DFT results

Task: estimate the r2SCAN+U+rVV10 result for V$_{2}$O$_{5}$H$_{3}$ (Cm, No. 8).
Answer: largest on-site spin moment (sphere-integrated) 1.34 μ_B

Task: estimate the r2SCAN result for Pd$_{2}$Co$_{2}$ZrHf$_{2}$As$_{4}$ (Pm, No. 6).
Answer: largest on-site spin moment (sphere-integrated) 0.97 μ_B

Task: estimate the r2SCAN result for Fe$_{2}$Ti$_{4}$Si$_{5}$ (Ibam, No. 72).
Answer: largest on-site spin moment (sphere-integrated) 2.35 μ_B and energy difference E$_{non}$-AM − E$_{AM}$ between the most stable non-altermagnetic and altermagnetic orders -350 meV per magnetic atom

Q: What does r2SCAN give for Mn$_{6}$HfGe$_{6}$ (P6/mmm, No. 191)?
A: The largest on-site spin moment (sphere-integrated) is 2.42 μ_B and the energy difference E$_{non}$-AM − E$_{AM}$ between the most stable non-altermagnetic and altermagnetic orders is -217 meV per magnetic atom.

Q: What does r2SCAN+U give for Co$_{2}$CaBaF$_{8}$ (P$\bar{1}$, No. 2)?
A: The largest on-site spin moment (sphere-integrated) is 2.60 μ_B.

Q: What does r2SCAN give for AgPd$_{4}$Mn (C2/m, No. 12)?
A: The largest on-site spin moment (sphere-integrated) is 4.25 μ_B.

Q: What does r2SCAN give for Nb$_{4}$CrC$_{2}$S$_{4}$ (P2/m, No. 10)?
A: The largest on-site spin moment (sphere-integrated) is 2.97 μ_B.

Q: What does r2SCAN give for Hf3Fe2Ru (P4/mmm)?
A: The largest on-site spin moment (sphere-integrated) is 1.11 μ_B.